Computed values

Formula	Functional	Remark	Result	experimental value
trigonal SrMg$_{2}$N$_{2}$ (0001) covered by cubic KCl (100)	r2SCAN+rVV10 with HSE06 band edges	-	barrier height for holes going from the film to the substrate -4.37 eV; barrier height for electrons going from the substrate to the film -0.720 eV	-
tetragonal AlInAs$_{2}$ (100) [zincblende (110)] covered by tetragonal InGaAs$_{2}$ (112) [zincblende (110)], coincidence cell 3	HSE	not checked against measurements	barrier height for holes going from the film to the substrate 0.23 eV; barrier height for electrons going from the substrate to the film -0.60 eV	-
hexagonal WSe$_{2}$ (0001) covered by orthorhombic InS (010)	r2SCAN+rVV10 with HSE06 band edges	-	barrier height for holes going from the film to the substrate -1.44 eV; barrier height for electrons going from the substrate to the film -0.972 eV	-
tetragonal BiOF (001) covered by α-CdP$_{2}$ (100)	r2SCAN+rVV10 with HSE06 band edges	-	barrier height for holes going from the film to the substrate 2.91 eV	-
P63mc ZnO(11-20) on P63mc InN(10-10)	r2SCAN+rVV10 with HSE06 band edges	-	barrier height for holes going from the film to the substrate -0.95 eV; barrier height for electrons going from the substrate to the film 0.89 eV	the interface of InN with ZnO: valence band offset 0.82 eV (in size, (0001) face, photoemission), conduction band offset 1.85 eV (in size, (0001) face, photoemission)
vacancy-ordered double perovskite Cs$_{2}$ZrCl$_{6}$ (110) covered by cubic InP (110)	r2SCAN+rVV10 with HSE06 band edges	-	barrier height for holes going from the film to the substrate 3.03 eV; barrier height for electrons going from the substrate to the film -0.509 eV	-
rhombohedral ZnPdF$_{6}$ (01-12) covered by rhombohedral ZnPtF$_{6}$ (01-12)	r2SCAN+rVV10 with HSE06 band edges	-	barrier height for holes going from the film to the substrate 0.814 eV; barrier height for electrons going from the substrate to the film 1.18 eV	-
rhombohedral NaHF$_{2}$ (11-20) covered by SiC (110) (F-43m)	r2SCAN+rVV10 with HSE06 band edges	-	barrier height for holes going from the film to the substrate 5.54 eV; barrier height for electrons going from the substrate to the film -1.65 eV	-
tetragonal InGaSb$_{2}$ (100) [zincblende (110)] covered by monoclinic B$_{4}$C (010)	r2SCAN+rVV10 with HSE06 band edges	-	barrier height for holes going from the film to the substrate -1.80 eV; barrier height for electrons going from the substrate to the film 1.87 eV	-
Fm-3m KF(100) on Fm-3m CsF(100)	r2SCAN+rVV10 with HSE06 band edges	-	barrier height for holes going from the film to the substrate -0.429 eV; barrier height for electrons going from the substrate to the film 0.626 eV	-
orthorhombic ZnGeN$_{2}$ (010) covered by tetragonal CsAgO (110)	r2SCAN+rVV10 with HSE06 band edges	-	barrier height for holes going from the film to the substrate 0.40 eV; barrier height for electrons going from the substrate to the film -0.13 eV	-
cubic GaP (111)B covered by cubic AlP (111)A, coincidence cell 3	HSE	not checked against measurements	barrier height for holes going from the film to the substrate -0.60 eV; barrier height for electrons going from the substrate to the film -0.55 eV	the interface of AlP with GaP (zincblende): valence band offset 0.55 eV (GaP's edge is the higher)
rhombohedral BaTiF$_{6}$ (10-10) covered by cubic BN (110)	r2SCAN+rVV10 with HSE06 band edges	-	barrier height for holes going from the film to the substrate 4.31 eV; barrier height for electrons going from the substrate to the film 3.47 eV	-
tetragonal Bi$_{2}$O$_{2}$Te (112) covered by benitoite-type BaTiSi$_{3}$O$_{9}$ (0001)	r2SCAN+rVV10 with HSE06 band edges	-	barrier height for holes going from the film to the substrate -3.05 eV; barrier height for electrons going from the substrate to the film 1.81 eV	-
R-3m RbTmS2(10-14) on P63/mmc WSe2(0001)	r2SCAN+rVV10 with HSE06 band edges	4f levels left out	barrier height for holes going from the film to the substrate -0.174 eV; barrier height for electrons going from the substrate to the film 1.59 eV	-
orthorhombic InSbS$_{3}$ (001) covered by monoclinic Y$_{2}$Si$_{2}$O$_{7}$ (110)	r2SCAN+rVV10 with HSE06 band edges	-	barrier height for holes going from the film to the substrate -1.64 eV; barrier height for electrons going from the substrate to the film 2.83 eV	-
tetragonal ScVO$_{4}$ (101) covered by cubic Cu$_{3}$TaSe$_{4}$ (110)	r2SCAN+rVV10 with HSE06 band edges	-	barrier height for holes going from the film to the substrate 2.75 eV; barrier height for electrons going from the substrate to the film 1.00 eV	-
Ia-3 Sc2O3(110) on F-43m BAs(110)	r2SCAN+rVV10 with HSE06 band edges	-	barrier height for holes going from the film to the substrate -4.55 eV; barrier height for electrons going from the substrate to the film -0.616 eV	-
cubic InP (110) covered by orthorhombic AlInN$_{2}$ (100) [wurtzite (11-20)]	r2SCAN+rVV10 with HSE06 band edges	-	barrier height for holes going from the film to the substrate -1.20 eV; barrier height for electrons going from the substrate to the film -0.06 eV	-
orthorhombic Ca$_{2}$Si (001) covered by cubic MgS (100)	r2SCAN+rVV10 with HSE06 band edges	-	barrier height for holes going from the film to the substrate -2.80 eV; barrier height for electrons going from the substrate to the film 0.354 eV	-
cubic CsF (100) covered by cubic Sc$_{2}$O$_{3}$ (100)	r2SCAN+rVV10 with HSE06 band edges	-	barrier height for holes going from the film to the substrate 2.46 eV; barrier height for electrons going from the substrate to the film 0.799 eV	-
tetragonal AlInP$_{2}$ (112) [zincblende (110)] covered by tetragonal AlInAs$_{2}$ (100) [zincblende (110)], coincidence cell 4	r2SCAN+rVV10 with HSE06 band edges	not checked against measurements	barrier height for holes going from the film to the substrate 0.59 eV; barrier height for electrons going from the substrate to the film -0.19 eV	-
tetragonal SnO$_{2}$ (100) covered by cubic AgSbF$_{6}$ (100)	r2SCAN+rVV10 with HSE06 band edges	-	barrier height for holes going from the film to the substrate 1.27 eV; barrier height for electrons going from the substrate to the film 1.75 eV	-
tetragonal InGaAs$_{2}$ (100) [zincblende (110)] covered by tetragonal CuGaTe$_{2}$ (110)	r2SCAN+rVV10 with dielectric-dependent hybrid r2SCAN band edges	not checked against measurements	barrier height for holes going from the film to the substrate 0.24 eV; barrier height for electrons going from the substrate to the film 0.79 eV	-
cubic InP (111)B covered by hexagonal MoS$_{2}$ (0001)	r2SCAN+rVV10 with HSE06 band edges	-	barrier height for holes going from the film to the substrate -0.870 eV; barrier height for electrons going from the substrate to the film -0.806 eV	-
Pmc21 ScAlN2(110) [wurtzite (10-10)] on Ia-3 AgSbF6(110)	r2SCAN+rVV10 with HSE06 band edges	-	barrier height for holes going from the film to the substrate 1.39 eV; barrier height for electrons going from the substrate to the film 2.27 eV	-
rhombohedral NaNO$_{3}$ (0001) covered by SiO$_{2}$ (101) (I-42d)	r2SCAN+rVV10 with HSE06 band edges	-	barrier height for holes going from the film to the substrate -1.67 eV; barrier height for electrons going from the substrate to the film 1.02 eV	-
tetragonal CdSnP$_{2}$ (101) covered by tetragonal ZnSnAs$_{2}$ (101), coincidence cell 3	HSE	not checked against measurements	barrier height for holes going from the film to the substrate 0.43 eV; barrier height for electrons going from the substrate to the film -0.11 eV	-
tetragonal Cu$_{2}$CdSnS$_{4}$ (001) covered by spinel MgSc$_{2}$S$_{4}$ (100)	r2SCAN+rVV10 with HSE06 band edges	-	barrier height for holes going from the film to the substrate -1.71 eV; barrier height for electrons going from the substrate to the film -0.17 eV	-
tetragonal ZnGeP$_{2}$ (110) covered by tetragonal Ga$_{2}$AsP (112) [zincblende (110)], coincidence cell 3	r2SCAN+rVV10 with HSE06 band edges	not checked against measurements	barrier height for holes going from the film to the substrate 0.24 eV; barrier height for electrons going from the substrate to the film 0.14 eV	-
tetragonal InGaP$_{2}$ (112) [zincblende (110)] covered by orthorhombic PtO$_{2}$ (100)	r2SCAN+rVV10 with HSE06 band edges	-	barrier height for holes going from the film to the substrate -0.548 eV; barrier height for electrons going from the substrate to the film -0.215 eV	-
cubic Li$_{2}$AgSb (110) covered by cubic Li$_{2}$Te (110)	r2SCAN+rVV10 with HSE06 band edges	-	barrier height for holes going from the film to the substrate -2.37 eV; barrier height for electrons going from the substrate to the film -0.111 eV	-